{"compound": "NiS2", "space_group": "R-3m, No. 166", "method": "r2SCAN+rVV10", "Ni 3d contribution to N(E_F) in states per eV per Ni atom": 0.21, "S 3p contribution to N(E_F) in states per eV per S atom": 0.23}